DFT (PBEsol) run on CaCdSnH2 (P3m1, No. 156) finished: unit cell volume = 86.14 Å³, number of formula units Z = 1, volume per atom = 17.23 Å³
HISS+SOC run on PbSi3CGe3 (Pmm2, No. 25) finished: unit cell volume (8 atoms) = 158.6 Å³